Computed values

Zr40Cu35Al15Ni10 glass by r²SCAN (remark: a learned potential made the glass) -> vibrational entropy (300 K) 4.15 k_B per atom, E_ZPE 30.8 meV per atom